First-principles data

1. orthorhombic CdHg2Zn3Te6 in No. 25: PBEsol volume of the conventional unit cell 372.9 Å³, number of atoms in the cell 12, volume per atom 31.08 Å³
2. MgHfTiO5 in Amm2: PBEsol volume of the conventional unit cell 390.8 Å³, number of formula units Z 4
3. CsCl-type PdIn: MACE-MPA-0 (machine-learned potential) volume of the conventional unit cell 35.67 Å³, number of atoms in the cell 2
4. tetragonal In5P4As in No. 119: LAK volume of the conventional unit cell 546.2 Å³, number of formula units Z 2
5. trigonal HfZrTiN3 in No. 156: r2SCAN volume of the conventional unit cell (6 atoms) 66.45 Å³
6. hexagonal MgScGa in No. 194: r2SCAN volume of the conventional unit cell (Z = 2) 115.1 Å³
7. rhombohedral Rh3Co2 in No. 166: MACE-MPA-0 (machine-learned potential) volume of the conventional unit cell (hexagonal axes, Z = 3) 197.7 Å³
8. trigonal Zr3Tl2B4 in No. 164: r2SCAN+rVV10 volume of the conventional unit cell (9 atoms) 132.9 Å³
9. hexagonal RhB in No. 187: r2SCAN volume of the conventional unit cell 20.80 Å³, number of atoms in the cell 2
10. orthorhombic InLi7O4 in No. 47: SevenNet-l3i5 (machine-learned potential) volume of the conventional unit cell 137.9 Å³, number of atoms in the cell 12
11. monoclinic CuCoS2 in No. 11: PBEsol volume of the conventional unit cell (8 atoms) 124.1 Å³
12. Cu2CoSiSe4 in Fmm2: SevenNet-0 (machine-learned potential) volume of the conventional unit cell (Z = 4) 676.6 Å³
13. tetragonal LaNaOSe in No. 129: vdW-DF-C09 volume of the conventional unit cell 166.6 Å³, number of atoms in the cell 8, volume per atom 20.83 Å³
14. orthorhombic NaCuTiSe3 in No. 63: HSE06 volume of the conventional unit cell (24 atoms) 496.6 Å³
15. Ca2PtO4 in Imma: r2SCAN volume of the conventional unit cell (28 atoms) 394.1 Å³, volume per atom 14.08 Å³
16. monoclinic CuVMoO5(TeO3) in No. 14: r2SCAN volume of the conventional unit cell 754.6 Å³, number of atoms in the cell 48, volume per atom 15.72 Å³
17. rhombohedral ScB4As5 in No. 160: GFN1-xTB (tight binding) volume of the conventional unit cell (hexagonal axes) 402.7 Å³, number of atoms in the cell 30, volume per atom 13.42 Å³
18. cubic InH3 in No. 221: PBE volume of the conventional unit cell 57.55 Å³, number of atoms in the cell 4
19. LiWO3(OH)·H2O in Pc: r2SCAN+rVV10 volume of the conventional unit cell 201.6 Å³, number of formula units Z 2
20. orthorhombic ZrPtGe2 in No. 26: revTPSS volume of the conventional unit cell (8 atoms) 138.0 Å³
21. rhombohedral La3Pt7Pd2 in No. 166: SG4 volume of the conventional unit cell (hexagonal axes, Z = 3) 673.1 Å³
22. defect chalcopyrite HgAl2Te4: vdW-DF3-opt2 volume of the conventional unit cell 451.2 Å³, number of atoms in the cell 14
23. AgTaCl7 in P-1: r2SCAN+rVV10 volume of the conventional unit cell 457.6 Å³, number of atoms in the cell 18, volume per atom 25.42 Å³
24. tetragonal LiAgCrO4 in No. 82: mBEEF volume of the conventional unit cell 207.5 Å³, number of atoms in the cell 14
25. hexagonal PtAu in No. 187: MS2 volume of the conventional unit cell 31.75 Å³, number of formula units Z 1
26. tetragonal SrAgZnGa2 in No. 119: r2SCAN volume of the conventional unit cell (Z = 2) 210.5 Å³, volume per atom 21.05 Å³
27. orthorhombic Li2Ta5Ru3Ir3Al2Sn3 in No. 44: r2SCAN volume of the conventional unit cell (36 atoms) 594.7 Å³
28. tetragonal SrSnO3 in I4/mcm: LDA volume of the conventional unit cell (Z = 4) 258.0 Å³
29. tetragonal NaAgCdSnS4 in No. 82: vdW-DF3-opt2 volume of the conventional unit cell 406.2 Å³, number of formula units Z 2
30. rhombohedral Si4Ge5C in No. 160: PET-MAD-S 1.6 (machine-learned potential) volume of the conventional unit cell (hexagonal axes, 30 atoms) 586.3 Å³
31. SrPdZn6 in P4/mmm: r2SCAN volume of the conventional unit cell 150.7 Å³, number of atoms in the cell 8
32. cubic Ru2Ge in No. 225: r2SCAN volume of the conventional unit cell 187.0 Å³, number of atoms in the cell 12, volume per atom 15.59 Å³